First-principles data

When Au1 Ba2 Zn2 (C2/m) is calculated with r2SCAN meta-GGA, the interband ε2 (3 eV) is 4.9 and the interband ε2 (5 eV) is 4.1.